First-principles data

compound; space group; functional; hole density of states mass [m_e]; effective density of valence states at 300 K [per cm³]; distance to the next valence band [eV]
CaHPO₃·H₂O; P2₁/c; r²SCAN+rVV10; 11; 9.2e+20; 0.00
LiH₂At; Cmcm; r²SCAN+rVV10; 2.4; 9.2e+19; 0.20
SrCaSnP₂O₈; P2₁/m; r2SCAN meta-GGA; 17; 1.8e+21; 0.00
PtOF₂; Pca2₁; r²SCAN+rVV10; 11; 9.7e+20; 0.04